{"compound": "Sc3HfRh4", "space_group": "R-3m", "method": "r²SCAN", "remark": "metallic, and in good metals electrons carry most of the heat", "B/G": 5.93, "longitudinal speed of sound [km s⁻¹]": 4.65, "shear sound velocity [km s⁻¹]": 1.73, "Debye-averaged speed of sound [km s⁻¹]": 1.96, "T_Debye [K]": 228, "minimum lattice contribution to the thermal conductivity [W m-1 K-1]": 0.69}
{"compound": "paramontroseite VO2", "space_group": "Pnma", "method": "r²SCAN+U", "B/G": 2.01, "longitudinal speed of sound [km s⁻¹]": 7.54, "shear sound velocity [km s⁻¹]": 4.12, "Debye-averaged speed of sound [km s⁻¹]": 4.59, "T_Debye [K]": 620, "minimum lattice contribution to the thermal conductivity [W m-1 K-1]": 1.8, "experiment": "VO2 (semiconducting (low-temperature), P21/c): Debye temperature = 750 K (150 to 300 K, calorimetric, heat capacity)"}
{"compound": "hexagonal intermetallic BaNiAl9", "space_group": "P6_3/mmc", "method": "r²SCAN", "remark": "metallic, and in good metals electrons carry most of the heat", "B/G": 1.61, "longitudinal speed of sound [km s⁻¹]": 6.15, "shear sound velocity [km s⁻¹]": 3.58, "Debye-averaged speed of sound [km s⁻¹]": 3.98, "T_Debye [K]": 448, "minimum lattice contribution to the thermal conductivity [W m-1 K-1]": 1.1}
{"compound": "Y4Ru3Rh", "space_group": "P4/mmm", "method": "r²SCAN", "remark": "metallic, and in good metals electrons carry most of the heat", "B/G": 2.35, "longitudinal speed of sound [km s⁻¹]": 4.80, "shear sound velocity [km s⁻¹]": 2.50, "Debye-averaged speed of sound [km s⁻¹]": 2.80, "T_Debye [K]": 309, "minimum lattice contribution to the thermal conductivity [W m-1 K-1]": 0.75}
{"compound": "monoclinic intermetallic Ru4Al13", "space_group": "C2/m", "method": "r²SCAN", "remark": "metallic, and in good metals electrons carry most of the heat", "B/G": 1.78, "longitudinal speed of sound [km s⁻¹]": 7.28, "shear sound velocity [km s⁻¹]": 4.12, "Debye-averaged speed of sound [km s⁻¹]": 4.58, "T_Debye [K]": 552, "minimum lattice contribution to the thermal conductivity [W m-1 K-1]": 1.4}
{"compound": "orthorhombic niobium phosphide Nb2P5", "space_group": "Pnma", "method": "r²SCAN", "remark": "metallic, and in good metals electrons carry most of the heat", "B/G": 1.65, "longitudinal speed of sound [km s⁻¹]": 7.26, "shear sound velocity [km s⁻¹]": 4.20, "Debye-averaged speed of sound [km s⁻¹]": 4.66, "T_Debye [K]": 551, "minimum lattice contribution to the thermal conductivity [W m-1 K-1]": 1.4}
{"compound": "orthorhombic intermetallic YZn3", "space_group": "Pmmn", "method": "r²SCAN", "remark": "metallic, and in good metals electrons carry most of the heat", "B/G": 1.92, "longitudinal speed of sound [km s⁻¹]": 4.60, "shear sound velocity [km s⁻¹]": 2.55, "Debye-averaged speed of sound [km s⁻¹]": 2.84, "T_Debye [K]": 320, "minimum lattice contribution to the thermal conductivity [W m-1 K-1]": 0.77}
{"compound": "hexagonal MoTeSe", "space_group": "P-6m2", "method": "r²SCAN+rVV10", "B/G": 1.38, "longitudinal speed of sound [km s⁻¹]": 3.48, "shear sound velocity [km s⁻¹]": 2.11, "Debye-averaged speed of sound [km s⁻¹]": 2.34, "T_Debye [K]": 244, "minimum lattice contribution to the thermal conductivity [W m-1 K-1]": 0.53}